First-principles data

When TiGaTa2C4 (No. 10) is calculated with HSEsol, the theoretical band gap is 0.00 eV.

When NpSeI (No. 59) is calculated with HSE, the theoretical band gap is 2.26 eV.

We ran HSE on KAcTe2 (P63/mmc) and found that its theoretical band gap is 2.51 eV.

We ran HSE on BeSc2S4 (Fd-3m) and found that its theoretical band gap is 1.44 eV.

We ran GGA-PBEsol on Mn3FePd4 (No. 10) and found that its theoretical band gap is 0.00 eV.

We ran PBE0@PBE on Li4NCl (R-3m) (+1% biaxial strain in the (0001) plane, other dimensions held) and found that its theoretical band gap is 3.58 eV.

When W2Ge3 (No. 139) is calculated with r²SCAN, the theoretical band gap is 0.00 eV.

When C4H6N6O3 (No. 15) is calculated with r2SCAN+D3(BJ), the theoretical band gap is 2.45 eV.